Calculated properties

ZrSnS3 (Pnma), N on S's site, site 4c at 0.01 0.25 0.89, in the growth that favours it most / r2SCAN+rVV10 with HSE06 band edges / defect formation energy at the valence band maximum (q = 0): 1.62 eV / defect formation energy at the valence band maximum (q = -1): 1.64 eV